According to Boltzmann equation in the hybrid HSE06, Ca2MnO6Ti (P21/c) has a fractional contribution of the wave-like channel to κ_ph at T = 300 K (BTE, HSE06 force constants) of 15.53 % and a mean ratio of phonon linewidth to phonon frequency at 300 K from the Boltzmann equation with HSE06 force constants of 2.26 %.